- AsGeMo (2 0 $\bar{1}$) (space group C2/m, no. 12): r²SCAN WF 4.64 eV
- TiW4Si3 (space group I4/mcm), (101) surface: r²SCAN WF 4.46 eV
- Rh2In2Sn, (10-10) film, about 8 Å thick (on the ordered crystal's own axes): r²SCAN WF 4.50 eV
- CeGa$_2$ (0001) (space group P6/mmm, no. 191), outermost layer 2 Ga, subsurface Ce: r²SCAN WF 4.36 eV
- Co$_2$InY (0 0 1) (space group Pmma, no. 51), outermost layer In, subsurface Y: r²SCAN WF 3.98 eV
- InTe (1 1 1) (space group Fm$\bar{3}$m, no. 225): RPBE WF 3.87 eV
- NbO$_4$Ru (1 0 1) (space group I4$_1$md, no. 109), outermost layer half a layer of Ru, subsurface O: r²SCAN WF 4.63 eV
- CaGeNRu$_2$ (1 1 0) (space group Cmcm, no. 63): r²SCAN WF 3.02 eV